{"formula": "TiWHfC", "sg": "P-6m2", "xc": "PET-OMAD-S (machine-learned potential)", "unit cell volume [Å³]": 117.3, "number of formula units Z": 2}
{"formula": "CdPbSe3Sn2Te", "sg": "C2", "xc": "r²SCAN", "unit-cell volume [Å³]": 900.3, "number of formula units Z": 4}
{"formula": "MoNb5", "sg": "P-3m1", "xc": "WC", "unit cell volume (6 atoms) [Å³]": 103.6}
{"formula": "AsCa3Hg3P2", "sg": "P-6", "xc": "PET-OMAD-S (machine-learned potential)", "unit cell volume (9 atoms) [Å³]": 199.7, "volume per atom [Å³]": 22.18}
{"formula": "BS3Y4", "sg": "Cmmm", "xc": "PET-OMat-S (machine-learned potential)", "cell volume (Z = 2) [Å³]": 334.1}
{"formula": "Mn4MoZn", "sg": "F-43m", "xc": "r²SCAN", "cell volume V [Å³]": 309.4, "number of formula units Z": 4}
{"formula": "CNV2", "sg": "R-3m", "xc": "PBE", "unit cell volume (hexagonal axes, 12 atoms) [Å³]": 106.7}
{"formula": "BiYZr", "sg": "I4/mmm", "xc": "PBEsol", "conventional cell volume (Z = 4) [Å³]": 306.5}
{"formula": "silver (Ag)", "sg": "R-3m", "xc": "HSE06", "volume of the unit cell (hexagonal axes) [Å³]": 159.5, "number of atoms in the cell": 9}
{"formula": "Ti5Ru4Pd", "sg": "P4/mmm", "xc": "PBEsol", "volume of the unit cell [Å³]": 143.6, "number of atoms in the cell": 10}
{"formula": "Pd7Ti", "sg": "Fm-3m", "xc": "PBEsol", "unit cell volume (32 atoms) [Å³]": 465.2}
{"formula": "InGaTe2", "sg": "R3m", "xc": "PET-OMAD-S+D3(BJ) (machine-learned potential)", "cell volume (hexagonal axes) [Å³]": 360.8, "number of formula units Z": 3}
{"formula": "alpha-quartz GeO2", "sg": "P3121", "xc": "LDA", "unit-cell volume (Z = 3) [Å³]": 116.5}
{"formula": "CdPbSTe", "sg": "R3m", "xc": "PET-OMAD-S (machine-learned potential)", "volume of the unit cell (hexagonal axes) [Å³]": 313.2, "number of atoms in the cell": 12}
{"formula": "AlGa2P3", "sg": "P3m1", "xc": "PW91", "cell volume V (6 atoms) [Å³]": 126.7}
{"formula": "AuAl", "sg": "Pm-3m", "xc": "LDA", "volume of the conventional unit cell [Å³]": 31.25, "number of atoms in the cell": 2, "volume per atom [Å³]": 15.62}
{"formula": "TiCu3", "sg": "Fm-3m", "xc": "PBEsol", "unit cell volume [Å³]": 200.4, "number of formula units Z": 4}
{"formula": "L-FMg2N", "xc": "r²SCAN", "unit cell volume (Z = 4) [Å³]": 175.0, "volume per atom [Å³]": 10.94}
{"formula": "Cl2I4K2Sn", "sg": "C2/m", "xc": "r2SCAN+D3(BJ)-ATM", "unit cell volume [Å³]": 658.3, "number of atoms in the cell": 18}
{"formula": "InN2SnY4", "sg": "P-6m2", "xc": "r²SCAN", "volume of the conventional unit cell (8 atoms) [Å³]": 168.1, "volume per atom [Å³]": 21.01}
{"formula": "EuSiZn", "sg": "Immm", "xc": "PBEsol", "unit-cell volume [Å³]": 246.6, "number of atoms in the cell": 12, "volume per atom [Å³]": 20.55}
{"formula": "Rb4Se4Ti", "sg": "P-43m", "xc": "PBEsol", "conventional cell volume (Z = 1) [Å³]": 318.2}
{"formula": "BeLa2O6Ti", "sg": "R-3", "xc": "r²SCAN", "conventional cell volume (hexagonal axes) [Å³]": 331.2, "number of atoms in the cell": 30}
{"formula": "Pd8Pt4TaZr3", "sg": "I4/mmm", "xc": "HSE06", "unit-cell volume (32 atoms) [Å³]": 505.5}